First-principles data

NaTaSiO5 (C2/c, monoclinic) / r²SCAN / net magnetic moment: 0.00 μB/formula unit
CsSr5N10 (Cmmm, orthorhombic) / r2SCAN+rVV10 / total spin moment: 0.00 μB/formula unit
La2NSe (R3m, rhombohedral) / r²SCAN / total magnetic moment: 0.82 μB per formula unit
Li2S2O7 (Pnma, orthorhombic) / r²SCAN / net moment per formula unit: 0.00 μB
DyCoGa5 (P4/mmm, tetragonal) / r²SCAN (remark: 4f moments left out) / total magnetic moment: 0.00 μB per formula unit
Ni7Ga (P-6m2, hexagonal) / r²SCAN / net magnetic moment: 4.06 μB/formula unit
MgInO2 (Cmmm, orthorhombic) / r²SCAN / net moment per formula unit: 0.00 μB
Na2MnBr2Cl2 (Pmm2, orthorhombic) / r²SCAN (remark: another spin order may be lower) / total spin moment: 5.00 μB/formula unit
Hg2AsI (Pmma, orthorhombic) / PBE+D3 / magnetic moment: 0.00 μB/formula unit
LiCrAsI (P3m1, trigonal) / PBEsol+U (remark: another spin order may be lower) / magnetic moment: 3.02 μB per formula unit
Ba(NH2)I (Pnma) / r2SCAN+rVV10 / net moment: 0.00 μB/formula unit
Mg20PdZr9O40 (C2/m, monoclinic) / r²SCAN / total spin moment per formula unit: 0.00 μB
Ag2PbO2 (C2/c, monoclinic) / PBE / total spin moment: 0.00 μB per formula unit
La4Cr3Ru3O18 (P-3, trigonal) / r²SCAN / total magnetization: 0.00 μB per formula unit
AgCuSnTe3 (P21/m) / r2SCAN+rVV10 / total magnetic moment: 0.00 μB per formula unit
Ta5Cr4Al (P4/mmm) / r²SCAN / net moment: 0.00 μB/formula unit